Calculated properties

| compound | space group | system | theory | remark | result |
|---|---|---|---|---|---|
| Y<sub>2</sub>MgRu<sub>2</sub> | P4/mbm, no. 127 | - | r2SCAN meta-GGA | - | Y 4d orbital occupancy per atom 2.0; yttrium 4d band centre (filled states only, Fermi level at zero) -2.01 eV; Ru 4d orbital occupancy per atom 7.6; ruthenium 4d band centre (filled states only, Fermi level at zero) -1.81 eV |
| BaCaCd4 | P6/mmm | - | r2SCAN with the coupling to phonons | - | r2SCAN Sommerfeld coefficient 21.72 mJ/(mol K²) |
| SrAu<sub>3</sub>Si<sub>2</sub> | C2/m, no. 12 | - | r2SCAN meta-GGA | - | interband contribution to ε<sub>2</sub> at 0.5 eV 84; interband contribution to ε<sub>2</sub> at 0.75 eV 44; interband contribution to ε<sub>2</sub> at 1 eV 26; interband contribution to ε<sub>2</sub> at 1.25 eV 23; interband contribution to ε<sub>2</sub> at 1.5 eV 19; interband contribution to ε<sub>2</sub> at 2 eV 14 |
| ordered GeSe<sub>0.5</sub>S<sub>0.5</sub> | P2<sub>1</sub>/m, no. 11 | (001) surface plane, terminated by Ge over Se | r2SCAN+rVV10 | - | work of cleavage 30.7 meV Å⁻²; mean of the two principal surface stresses (tension positive) 0.0 N/m |
| Ca<sub>2</sub>W<sub>3</sub>O<sub>8</sub> | Cm, no. 8 | - | r2SCAN and r2SCAN+U | signs depend on the cell's orientation | r53 (ionic) 1.00 pm/V; r31 (ionic) 1.35 pm/V; r33 (ionic) 2.32 pm/V; r51 (ionic) -1.01 pm/V; r42 (ionic) -0.14 pm/V; r11 (ionic) 1.17 pm/V |
| Ca<sub>3</sub>InN<sub>3</sub> | P6<sub>3</sub>/m, no. 176 | - | HSE06 hybrid DFT | - | E<sub>f</sub> -0.5 eV atom⁻¹ |
| MgAl<sub>2</sub>GeN<sub>4</sub> | Pmn2<sub>1</sub>, no. 31 | - | HSE06 hybrid DFT | - | theoretical E<sub>g</sub> (direct) 4.87 eV; theoretical E<sub>g</sub>^SOC 4.87 eV; density 3.90 g/cm3; formation energy with respect to competing phases 6 meV atom⁻¹ |
| Na<sub>2</sub>MgZrSe<sub>4</sub> | P2/m, no. 10 | (010) in-plane biaxial strain of +1% | r2SCAN meta-GGA | doubtful | mean clamped-ion dielectric constant 6.531; n<sub>∞</sub> (orientational average) 2.555 |
| chalcopyrite MgSiP2 | I-42d | interstitial Si | HSE06 hybrid DFT | further charges may be stable | (0/2+) defect level above the top of the valence band 0.93 eV; (0/2+) defect level below the bottom of the conduction band 1.07 eV |
| GeSi7 | P-43m | N on Ge's site | r2SCAN with HSE06 band edges | - | no. of unpaired electrons for defect charge +1 0.00; no. of unpaired electrons for defect charge 0 1; no. of unpaired electrons for defect charge -1 0.00 |
| CdBeTe<sub>2</sub> | I-42d, no. 122 | Cd<sub>Te</sub> center | r2SCAN+rVV10 with HSE06 band edges | - | no. of unpaired electrons for defect charge +2 0.00; no. of unpaired electrons for defect charge +1 1; no. of unpaired electrons for defect charge 0 0.00; no. of unpaired electrons for defect charge -1 1; no. of unpaired electrons for defect charge -2 0.00 |
| MgCdSi2As4 | I-4 | - | MACE-MPA-0 (machine-learned potential) | without LO-TO splitting | highest-frequency Γ mode without LO–TO splitting 355 cm-1 |